Simulation summary

Task: estimate the r²SCAN result for MoNi12Al3 (space group No. 123).
Answer: energy above the hull (EAH) 0.0 meV per atom, cohesive energy per atom 4.85 eV atom⁻¹, DOS(EF) 0.43 per eV per atom, unenhanced Sommerfeld coefficient γ 16.2 mJ/(mol K²) and mass density 8.24 g/cc

Q: What does r²SCAN give for V2Se3 (space group No. 11)?
A: The energy above the hull (EAH) is 12 meV per atom, the cohesive energy per atom is 4.38 eV atom⁻¹, the DOS(EF) is 0.04 per eV per atom, the unenhanced Sommerfeld coefficient γ is 0.45 mJ/(mol K²) and the mass density is 5.62 g/cc.

Q: What does r²SCAN give for Ba2Ag2Zn15 (space group R-3m)?
A: The energy above the hull (EAH) is 72 meV per atom, the cohesive energy per atom is 1.83 eV atom⁻¹, the DOS(EF) is 0.39 per eV per atom, the unenhanced Sommerfeld coefficient γ is 17.5 mJ/(mol K²) and the mass density is 7.23 g/cc.

Task: estimate the r²SCAN result for Mn2Pt6Zn (space group P42/mnm).
Answer: energy above the hull (EAH) 47 meV per atom, cohesive energy per atom 5.19 eV atom⁻¹, DOS(EF) 0.49 per eV per atom, unenhanced Sommerfeld coefficient γ 10.44 mJ/(mol K²), mass density 16.77 g/cc and DFT+SOC formation energy -0.496 eV atom⁻¹